Computed values

Within r²SCAN, As4Rh6Y (P-6m2) is found to have a total spin moment of 0.00 μB per formula unit.
Al3Co2Ir (P4/mmm) was studied in HSE (remark: other calculations of this phase find no net moment), where its total spin moment equals 1.26 μB per formula unit.